Computed values

BiLiGe₃Te₅ (R3m, no. 160) was studied in r2SCAN+D4, where its formation energy per atom equals -0.25 eV atom⁻¹. Iridium-193 Mössbauer spectra of SnIrSc (P6̄2m, no. 189) was studied in r2SCAN meta-GGA, where its mean isomer shift δ with respect to metallic iridium equals 0.34 mm/s. Within r2SCAN meta-GGA, Sc2ZrAu4Zn2 (Amm2) is found to have a modulus of the zirconium nuclear quadrupole coupling e²Qq/h of 7.31 MHz, a highest zero-field quadrupole resonance frequency of the Zr nuclei of 2.19 MHz, a principal component of the electric field gradient at the zinc site of -2.73 ×10²¹ V/m², an EFG asymmetry (Zn) of 0.40, a modulus of the zinc nuclear quadrupole coupling e²Qq/h of 8.04 MHz and a highest zero-field quadrupole resonance frequency of the Zn nuclei of 2.34 MHz. La₃SbO₇ (001) (Cmcm, no. 63) was studied in r2SCAN meta-GGA, where its γ_surf equals 1.18 J m⁻².